First-principles data

YFeTeO₆ (space group No. 163), temperature: 300, mass of: Y, mass: 138.9; Boltzmann equation in PET-OMat, on a structure that the potential relaxed and DFT didn't, with Y's mass set to 138.9; coherence fraction κ_C/κ_L at 300 K (MLIP, BTE, one element's mass changed): 3.37 %; relative contribution of four-phonon processes to the scattering of heat-carrying modes at 300 K, from the Boltzmann transport equation with a machine-learned potential and one element's atomic mass modified: 3.5 %; mean free path above which phonons carry half of the heat at 300 K (Boltzmann transport equation, machine-learned potential, altered mass for one element): 41.5 nm; phonon BTE thermal conductivity in the a direction at 300 K from an ML potential with a modified mass for one atomic species: 7.81 W m-1 K-1; κ_ph,b (300 K, BTE with an ML potential, modified mass for one atomic species): 7.81 W m-1 K-1; κ_lat,c (300 K, BTE, ML potential, mass substitution on one element): 7.24 W m-1 K-1
MgGeN₂ (space group No. 115), temperature: 300, mass of: Mg, mass: 65.4; Boltzmann equation in PET-MAD, on a structure that the potential relaxed and DFT didn't, with Mg's mass set to 65.4; coherence fraction κ_C/κ_L at 300 K (MLIP, BTE, one element's mass changed): 0.00 %; relative contribution of four-phonon processes to the scattering of heat-carrying modes at 300 K, from the Boltzmann transport equation with a machine-learned potential and one element's atomic mass modified: 2.0 %; mean free path above which phonons carry half of the heat at 300 K (Boltzmann transport equation, machine-learned potential, altered mass for one element): 163.4 nm; phonon BTE thermal conductivity in the a direction at 300 K from an ML potential with a modified mass for one atomic species: 97.66 W m-1 K-1; κ_ph,b (300 K, BTE with an ML potential, modified mass for one atomic species): 97.66 W m-1 K-1; κ_lat,c (300 K, BTE, ML potential, mass substitution on one element): 81.35 W m-1 K-1